Simulation summary

## stishovite (SiO2) in P42/mnm
BLYP results
unit cell volume (6 atoms): 49.40 Å³

## La2Ir2ZnPd in C2/m, No. 12
PET-OMAD-S (machine-learned potential) results
unit cell volume: 225.4 Å³
number of formula units Z: 2

## W3MoC4 in Imm2, No. 44
r2SCAN results
unit cell volume (16 atoms): 166.4 Å³

## Ga6AlN3P4 in R3m
PET-OMat-S (machine-learned potential) results
unit cell volume (hexagonal axes, 42 atoms): 702.9 Å³